Computed values

formula  symmetry  functional  result  lab value
2H-molybdenum diselenide  -  HSE06  calculated direct band gap 1.82 eV  smallest direct gap = 1.42 eV (bulk)
Ca₄As₂S  I4̄2d, no. 122  r2SCAN  calculated direct band gap 2.02 eV  -
Cr₂S₂BrCl  Pmm2, no. 25  HSE06  calculated direct band gap 1.81 eV  -
In₄I₃Cl  Cmmm, no. 65  HSE06  calculated direct band gap 1.31 eV; calculated E_gap with SO coupling 1.20 eV; calculated SOC-corrected minimum direct gap 1.24 eV  -